Cr2SiMoC4 (P3m1, #156) | DFT (r2SCAN) | total magnetic moment per atom 0.5 μ_B/atom